Ni4Pt5 (I4/mmm) by r²SCAN -> Vzz(Ni) -3.67 ×10²¹ V/m², electric field gradient asymmetry η at the nickel nucleus 0.85, absolute value of eQV_zz/h at the nickel nucleus 14.4 MHz, highest zero-field quadrupole resonance frequency of the Ni nuclei 8.00 MHz
ordered Mg0.5Zn0.5Te (Pnma) by r2SCAN+rVV10 -> Vzz(Mg) 0.89 ×10²¹ V/m², electric field gradient asymmetry η at the magnesium nucleus 0.47, absolute value of eQV_zz/h at the magnesium nucleus 4.28 MHz, highest zero-field quadrupole resonance frequency of the Mg nuclei 1.24 MHz, Vzz(Zn) 1.51 ×10²¹ V/m², electric field gradient asymmetry η at the zinc nucleus 0.65
platinum(II) sulfate (P42/m) by r²SCAN -> Vzz(S) -1.46 ×10²¹ V/m², electric field gradient asymmetry η at the sulfur nucleus 0.00, absolute value of eQV_zz/h at the sulfur nucleus 2.44 MHz, highest zero-field quadrupole resonance frequency of the S nuclei 1.22 MHz, Vzz(O) 14.5 ×10²¹ V/m², electric field gradient asymmetry η at the oxygen nucleus 0.58
PbInI3 (R-3) by r2SCAN+rVV10 -> Vzz(Pb) -0.48 ×10²¹ V/m², electric field gradient asymmetry η at the lead nucleus 0.00, Vzz(In) -0.51 ×10²¹ V/m², electric field gradient asymmetry η at the indium nucleus 0.00, absolute value of eQV_zz/h at the indium nucleus 9.54 MHz, highest zero-field quadrupole resonance frequency of the In nuclei 1.59 MHz
LaYNiPd (Amm2) by r²SCAN -> Vzz(Ni) 4.52 ×10²¹ V/m², electric field gradient asymmetry η at the nickel nucleus 0.94, absolute value of eQV_zz/h at the nickel nucleus 17.7 MHz, highest zero-field quadrupole resonance frequency of the Ni nuclei 10.1 MHz, Vzz(Pd) 8.30 ×10²¹ V/m², electric field gradient asymmetry η at the palladium nucleus 0.51
La2AgAlSe5 (Cmc21) by r2SCAN+rVV10 -> Vzz(Ag) 2.20 ×10²¹ V/m², electric field gradient asymmetry η at the silver nucleus 0.44, Vzz(Al) 0.55 ×10²¹ V/m², electric field gradient asymmetry η at the aluminum nucleus 0.68, absolute value of eQV_zz/h at the aluminum nucleus 1.95 MHz, highest zero-field quadrupole resonance frequency of the Al nuclei 0.544 MHz
Na3AgH4 (Pmn21) by r²SCAN -> Vzz(Ag) 1.35 ×10²¹ V/m², electric field gradient asymmetry η at the silver nucleus 0.86
Mg2NiIrGe2 (Ibam) by r²SCAN -> Vzz(Mg) -1.47 ×10²¹ V/m², electric field gradient asymmetry η at the magnesium nucleus 0.09, absolute value of eQV_zz/h at the magnesium nucleus 7.10 MHz, highest zero-field quadrupole resonance frequency of the Mg nuclei 2.13 MHz, Vzz(Ni) -1.40 ×10²¹ V/m², electric field gradient asymmetry η at the nickel nucleus 0.86
SD-Li2PO2N by r²SCAN -> Vzz(O) 8.58 ×10²¹ V/m², electric field gradient asymmetry η at the oxygen nucleus 0.03, absolute value of eQV_zz/h at the oxygen nucleus 5.31 MHz, highest zero-field quadrupole resonance frequency of the O nuclei 1.59 MHz, Vzz(N) 5.76 ×10²¹ V/m², electric field gradient asymmetry η at the nitrogen nucleus 0.58
Hf2AuSi2 (P4/mbm) by r²SCAN -> Vzz(Hf) 9.63 ×10²¹ V/m², electric field gradient asymmetry η at the hafnium nucleus 0.90, absolute value of eQV_zz/h at the hafnium nucleus 785 MHz, highest zero-field quadrupole resonance frequency of the Hf nuclei 153 MHz, Vzz(Si) -3.21 ×10²¹ V/m²
Na6O(PO4)Cl (F-43m) by r²SCAN -> Vzz(Na) 2.63 ×10²¹ V/m², electric field gradient asymmetry η at the sodium nucleus 0.17, absolute value of eQV_zz/h at the sodium nucleus 6.62 MHz, highest zero-field quadrupole resonance frequency of the Na nuclei 3.32 MHz, Vzz(P) 0.00 ×10²¹ V/m², Vzz(Cl) 0.00 ×10²¹ V/m²
Ca2RhPtZn (Imm2) by r²SCAN -> Vzz(Zn) 9.35 ×10²¹ V/m², electric field gradient asymmetry η at the zinc nucleus 0.58, absolute value of eQV_zz/h at the zinc nucleus 27.6 MHz, highest zero-field quadrupole resonance frequency of the Zn nuclei 7.83 MHz